Simulation summary

Calculations on LaCeO2I2 [P4mm, tetragonal] with r²SCAN+rVV10 yield an exfoliation energy of 19.7 meV/Å², an exfoliation energy of 56 meV/atom, a layer step in vacuum level of 0.24 eV and a layer net moment of 1 μB per formula unit. With r²SCAN+rVV10, we obtain for Pt2SbTe3 [P-3m1] an exfoliation energy of 47.6 meV/Å², an exfoliation energy of 225 meV/atom, a layer states at Fermi level of 0.56 per eV per atom, a layer work function of 4.50 eV and a layer thickness between outermost nuclei of 2.75 Å. With r²SCAN+rVV10, we obtain for K8PuO6 [R-3] an exfoliation energy of 28.4 meV/Å², an exfoliation energy of 69 meV/atom, a layer work function of 2.53 eV and a layer net moment of 4 μB per formula unit. Calculations on Fe2Se [Cmcm, orthorhombic] with r²SCAN+rVV10 yield an exfoliation energy of 25.6 meV/Å², an exfoliation energy of 53 meV/atom, a layer states at Fermi level of 0.46 per eV per atom, a layer work function of 5.09 eV and a layer net moment of 5.77 μB per formula unit. Calculations on InRuF6 [C2/m, monoclinic] with r²SCAN+rVV10 yield an exfoliation energy of 21.3 meV/Å², an exfoliation energy of 69 meV/atom, a layer ionisation energy of 6.50 eV and a layer electron affinity of 5.54 eV. Calculations on PtS2 [R-3m, rhombohedral] with r²SCAN+rVV10 yield an exfoliation energy of 19.4 meV/Å², an exfoliation energy of 70 meV/atom and an exfoliation energy from a better stacking of 21.5 meV/Å². Calculations on AcTeI [Pmmn, orthorhombic] with r²SCAN+rVV10 yield an exfoliation energy of 12.7 meV/Å², an exfoliation energy of 67 meV/atom, a layer ionisation energy of 6.21 eV and a layer electron affinity of 3.49 eV. Calculations on YVSe2S2 [P-1, triclinic] with r²SCAN+rVV10 yield an exfoliation energy of 16.3 meV/Å², an exfoliation energy of 60 meV/atom, a layer ionisation energy of 6.59 eV and a layer electron affinity of 5.25 eV.